Simulation summary

We ran LDA on orthorhombic BaCl2 [Pnma] and found that its depth of absorption at 30.4 nm by TDDFT is 90.7 nm, its depth of absorption at 58.4 nm by TDDFT is 6.3 nm, its reflectance at 30.4 nm by TDDFT is 0.59 %, its reflectance at 58.4 nm by TDDFT is 19.4 % and its depth of absorption at 30.4 nm over that at 58.4 nm is 14.3.
When as-grown Si:B (B concentration 10^19.4 cm⁻³, growth at 1000 °C) is calculated with VASP (PBEsol with hybrid band edges) (remark: an upper limit), the log10 of the compensating charge per cm³ is 12.
When trigonal ordered Cd0.5Hg0.5S0.5Se0.5 [P3m1] is calculated with WC (remark: without LO-TO splitting), the highest zone-center phonon is 265 cm⁻¹.
We ran PBE on BaCd2Sb2 [P-3m1] and found that its calculated band gap is 0.0 eV.
When 2H-MoTe2 [P63/mmc] is calculated with r2SCAN+D4, the density is 7.51 g/cm³ and the energy above competing phases is -80 meV/atom. Experimentally, it has a density of 7.7 g/cm³ (hexagonal, 298 K).
We ran PBE on cubic TaSTe [F-43m] (remark: doubtful) and found that its density of states within about 0.4 eV of the Fermi level is 0.651 states/eV per atom.
When NdOs2B2 [Fddd] is calculated with PBEsol, quasi-harmonic to first order, the mean linear thermal expansion at 300 K by PBEsol is 4.3 10⁻⁶/K, the mean linear thermal expansion from 300 to 1000 K by PBEsol is 5.2 10⁻⁶/K and the mean Grüneisen parameter at 300 K by PBEsol is 1.16.
When hexagonal Sr3LaCo3O9 [P-6m2] is calculated with r2SCAN+U, the volume is 13 Å³ per atom.